Formula & Symmetry & Theory & Remark & Result \\
\hline
VAlO$_3$ & P2$_1$/m & r2SCAN & not the ground state & volume of the unit cell (10 atoms) 108.1 Å³; volume per atom 10.81 Å³ \\
NiPd$_6$Ga & P4/mmm & r2SCAN & - & volume of the unit cell 114.6 Å³; number of formula units Z 1; volume per atom 14.33 Å³ \\
ZrHf$_2$N & P4/nmm & vdW-DF2 & - & volume of the unit cell 147.0 Å³; number of atoms in the cell 8 \\
Ti$_3$NbGa$_2$N$_2$ & P3m1 & PBEsol & - & volume of the unit cell 103.6 Å³; number of atoms in the cell 8; volume per atom 12.95 Å³ \\
Mg(OH)Br & Pnma & r2SCAN+rVV10 & - & volume of the unit cell (Z = 4) 235.2 Å³ \\
Ca3Ti2O7 & Cmc21 & r2SCAN+rVV10 & - & volume of the unit cell 566.4 Å³; number of formula units Z 4 \\
rutile FeF$_2$ & - & PET-OMATPES (a learned potential that was trained on r2SCAN), at its own relaxed structure and not DFT's & - & volume of the unit cell (6 atoms) 72.12 Å³; volume per atom 12.02 Å³ \\
Mg$_5$Zn$_3$ & Amm2 & SevenNet-l3i5 (machine-learned potential) & - & volume of the unit cell (16 atoms) 308.6 Å³; volume per atom 19.28 Å³ \\
CuFeCoSnGe & Pmma & HSE06 & doubtful & volume of the unit cell 153.2 Å³; number of formula units Z 2 \\
CrMnP2 & P-3m1 & PET-OMat-S (machine-learned potential) & - & volume of the unit cell (4 atoms) 49.80 Å³ \\
HfPtAl & P63/mmc & HISS & - & volume of the unit cell 103.1 Å³; number of formula units Z 2 \\
half-Heusler TbPtSb & - & BEEF-vdW & - & volume of the unit cell (12 atoms) 300.4 Å³ \\
Cd2Ge3O8 & C2/m & r2SCAN & - & volume of the unit cell 295.4 Å³; number of formula units Z 2; volume per atom 11.36 Å³ \\
Ca$_7$Mg$_{24}$BeO$_{32}$ & Cm & r2SCAN0 & - & volume of the unit cell (Z = 2) 1299 Å³ \\
InGa$_4$N$_2$As$_3$ & R3m & r2SCAN & - & volume of the unit cell (hexagonal axes, Z = 3) 565.9 Å³ \\
Ca$_2$Fe$_2$O$_5$ & Cmc2$_1$ & r2SCAN+U & - & volume of the unit cell 418.3 Å³; number of atoms in the cell 36 \\
LiZnAsO$_4$ & R3 & r2SCAN & - & volume of the unit cell (hexagonal axes, Z = 18) 1603 Å³; volume per atom 12.72 Å³ \\
Ra2HfO4 & I4/mmm & HSE06 & - & volume of the unit cell (Z = 2) 246.0 Å³; volume per atom 17.57 Å³ \\
cubic Y2O3 & Ia-3 & PBEsol & - & volume of the unit cell (Z = 16) 1172 Å³ \\
LuTiAl$_2$O$_6$ & P4/mmm & SevenNet-0 (machine-learned potential) & - & volume of the unit cell 96.70 Å³; number of formula units Z 1; volume per atom 9.670 Å³ \\
La$_6$BiSe$_{12}$ & R$\bar{3}$ & HISS & - & volume of the unit cell (hexagonal axes) 1776 Å³; number of formula units Z 3; volume per atom 31.16 Å³ \\
Sc$_2$HfN & P6$_3$/mmc & r2SCAN & - & volume of the unit cell 277.3 Å³; number of formula units Z 4 \\
In3AlBi4 & P3m1 & MACE-MPA-0+D3(BJ) (machine-learned potential) & - & volume of the unit cell 290.3 Å³; number of formula units Z 1 \\
Nb3Zn & Pmm2 & PBE & - & volume of the unit cell 69.81 Å³; number of formula units Z 1 \\